Calculated properties

Ga2GeTe4 in C2/m by HSE12s (remark: doubtful: this method may have relaxed the cell to another structure than the given one) → unit cell volume 439.3 Å³, number of formula units Z 2
Ag2MnO6Te in P-31c by r2SCAN+U → cell volume V 254.6 Å³, number of formula units Z 2
CSi2 in P3m1 by RPBE → conventional cell volume 79.31 Å³, number of formula units Z 2
Re4FeAl5 in P4/mmm by DFT (PBEsol) → conventional cell volume 135.2 Å³, number of atoms in the cell 10